Calculated properties

Nb5O6 in C2/m, No. 12 / r2SCAN / crystallographic density Dx: 6.84 g/cm³ / cohesive energy of the solid: 6.74 eV/atom / DOS(EF): 0.292 per eV per atom
C4F6 in R-3m, at 3 GPa / rVV10 (remark: doubtful) / average electron effective mass: 3.64 m0
D022 TaAl3 in I4/mmm, No. 139, (101) surface, terminated by a half-occupied layer of Al over Al and Ta / r2SCAN / surface energy: 2.04 J/m^2
Mg2IrAl3 in R-3m, No. 166 / M06-SX / density of states within about 0.2 eV of the Fermi energy: 0.185 states/eV per atom
TiIrHgAl in F-43m, No. 216 / PET-MAD-S 1.6 (machine-learned potential) / lowest Γ-point phonon frequency excluding acoustic modes (imaginary reported as negative): 66.80 cm-1
Ba3Pd2Zn3 in Cmcm, neutral Zn vacancy, Zn-rich / r2SCAN / energy of formation: 0.59 eV
Ga2GeTe2 in R3m, temperature: 300 / Boltzmann equation in r²SCAN+rVV10 / average κL at 300 K (BTE, r2SCAN): 11.21 W/mK / average phonon linewidth-to-frequency ratio at 300 K from the Boltzmann transport equation with r2SCAN: 0.58 % / ratio of coherence conductivity κc to total lattice thermal conductivity κL at 300 K (BTE with the r2SCAN functional): 0.42 %
Sr2Ag7Sn in P-4m2, No. 115 / r2SCAN / bulk modulus K: 57 GPa
CeTc4P2 in Cmmm / r2SCAN / bulk resistivity times mean free path along the axis where the product is largest: 50.8 ×10⁻¹⁶ Ω m²
TlMn(BO3)2 in P-1, No. 2 / r²SCAN+SOC / MCA constant: 1.04 MJ/m³ / magnetic anisotropy energy (MAE): 0.67 meV per magnetic atom
Cu11P3 in Amm2, No. 38 / r2SCAN / real dielectric function ε1(633 nm): -1.6 / imaginary part of the relative permittivity at 633 nm: 21
Ca4In3Ge in Pmm2 / r2SCAN / average volume of calcium atoms by Bader partitioning: 16.4 Å³ / average volume of indium atoms by Bader partitioning: 42.9 Å³ / average volume of germanium atoms by Bader partitioning: 40.2 Å³